Calculated properties

With r2SCAN, we obtain for Ta2BP in P63/mmc an energy above the convex hull of 22 meV/atom, a cohesive energy of 7.31 eV per atom, an electronic density of states at the Fermi level N(EF) of 0.21 per eV per atom, a bare Sommerfeld coefficient of 1.96 mJ/(mol K²), a density of 12 g/cc and a spin-orbit-corrected formation energy per atom of -0.935 eV per atom. Calculations on Cs3Ga2S4 in C2/c with r2SCAN+rVV10 yield an energy above the convex hull of 154 meV/atom, a cohesive energy of 3.42 eV per atom, an electronic density of states at the Fermi level N(EF) of 0.18 per eV per atom, a bare Sommerfeld coefficient of 3.87 mJ/(mol K²) and a density of 3.82 g/cc.